Calculated properties

Ge2TeSe (space group Pmc21, orthorhombic) / r2SCAN+rVV10 / electron mass (along b): 0.21 m_e / electron mass (along a): 0.21 m_e / electron mass (along c): 0.66 m_e